Crystal, Space group, Method, Result
Fe₃Co₂, R-3m, r²SCAN, "volume of the conventional unit cell (hexagonal axes, Z = 3) 171.6 Å³"
InI, Fm-3m, PET-MAD-S 1.6 (machine-learned potential), unit cell volume (Z = 4) 334.8 Å³
C₁₂H₄I₄Se₂S₄, P-1, r2SCAN+rVV10, unit cell volume (Z = 1) 455.8 Å³
Ba3Rh7In2, R-3m, r²SCAN, conventional cell volume (hexagonal axes) 731.9 Å³; number of formula units Z 3; volume per atom 20.33 Å³
fluorite-type SnO₂, -, LDA, unit cell volume 128.5 Å³; number of formula units Z 4
Cd₃Hg₂S₅, I-4m2, PET-OMat-S (machine-learned potential), unit-cell volume 529.5 Å³; number of formula units Z 2; volume per atom 26.47 Å³
HfTiV2O8, P2, RPBE, unit cell volume 147.5 Å³; number of formula units Z 1
NiAs-type NiSe, -, PW91, unit cell volume (Z = 2) 63.72 Å³